According to hybrid DFT (HSE06), RbO4 (space group Cmce) has a theoretical gap of one spin of 7.16 eV.